DFT results

When BiAlSe3 (R3m) is calculated with r²SCAN+D3(BJ), the calculated band gap is 1.0 eV.